1. Rh2TeO6 (#136): r2SCAN + SOC (remark: The undoped crystal's own electrons and holes change the coefficient by 10 μV/K or more up to 10²⁰ per cm³ at 300 K, up to 10²¹ at 600 K and up to 10²¹ at 900 K, and the second set's often at heavier doping and lower temperature too. Those values, of which some even have their sign reversed, hang on the gap, and on giving electrons and holes the same relaxation time. r2SCAN usually makes a gap too narrow. HSE06 gives these bands a gap of 1.50 eV) undoped Seebeck coefficient (a, 300 K) -209 μV/K, undoped Seebeck coefficient (a, 600 K) -162 μV/K, undoped Seebeck coefficient (a, 900 K) -146 μV/K, undoped Seebeck coefficient (c, 300 K) 52 μV/K, undoped Seebeck coefficient (c, 600 K) -43 μV/K, undoped Seebeck coefficient (c, 900 K) -78 μV/K
2. Rh3Ga intermetallic (#44): r²SCAN interband ε2 (0.5 eV) 112, interband ε2 (0.75 eV) 79, interband ε2 (1 eV) 62, interband ε2 (1.25 eV) 53, interband ε2 (1.5 eV) 42, interband ε2 (2 eV) 29